Calculated properties

r²SCAN gives Zr3O3N2 (space group Cmc21) (at 600 K) a median phonon mean free path for heat conduction of 25 nm, a thermal-conductivity-weighted median phonon group velocity of 3.5 km/s and a median lifetime of heat-carrying phonons of 6.2 ps.